crystal, symmetry, system, functional, S-wave velocity of the polycrystalline material [km/s], Debye temperature (elastic) [K], experimental value
ordered Cd0.5Zn0.5S, "P-4m2, #115", +2.4% biaxial strain in the (001) plane, DFT (PBEsol), 2.301, 273.8, -
Ca3MgS4, Pm-3m, -, PET-OMAD-S (machine-learned potential), 3.981, 473.5, -
OZn, "F-43m, #216", -, DFT (PBEsol), 2.604, 384.5, "OZn (P63mc): transverse speed of sound 2945 m/s, or 2.945 km/s (single crystal, thickness shear mode); OZn (zincite, P63mc): Debye temperature 410 K (from elastic constants)"
rhombohedral Al4C3, R-3m, -0.5% biaxial strain in the (0001) plane, DFT (PBEsol), 6.206, 909.4, -
O3TeZn4, "P-43m, #215", -, DFT (PBEsol), 2.136, 290.7, -
Ru4ScZr3, "Im-3m, #229", -, PET-OMAD-S (machine-learned potential), 2.970, 387.5, -
ordered Rb0.5K0.5F, "P4/mmm, #123", -, DFT (PBEsol), 2.202, 267.3, -
w-AsB, -, -, DFT (PBEsol), 4.984, 682.1, "AsB (zincblende, F-43m): Debye temperature 800 K"
zinc blende GaSb, "F-43m, #216", +2.25% uniaxial strain along [111], DFT (PBEsol), 2.339, 251.8, "unstrained GaSb (F-43m): transverse speed of sound 2.52 km/s, Debye temperature 265 K (bulk value)"
N2SiZn, "R3m, #160", -4.5% biaxial strain in the (0001) plane, DFT (PBEsol), 4.362, 680.8, -
TaTiW2, "Pmmm, #47", -, DFT (PBEsol), 2.106, 280.1, -
ordered Cd0.5Hg0.5Te, "P-4m2, #115", -, PET-OMAD-S (machine-learned potential), 1.276, 131.7, -
Ga2AsN, P-4m2, -, DFT (PBEsol), 2.932, 383.5, -
ordered KBr0.75Cl0.25, "Pm-3m, #221", -, PET-OMAD-S (machine-learned potential), 1.778, 181.9, -
ordered Zn0.25Cd0.75Se, "Cm, #8", -, PET-OMAD-S (machine-learned potential), 1.718, 192.8, -
rock salt ClCs, -, -, DFT (PBEsol), 1.404, 135.4, "ClCs (ClCs type, Pm-3m): transverse speed of sound 1.586 km/s (298 K, Hill average from single-crystal constants, ultrasonic pulse); ClCs (Pm-3m): Debye temperature 175 K"
Al4OsRu, "Cmmm, #65", -, DFT (PBEsol), 4.158, 571.1, -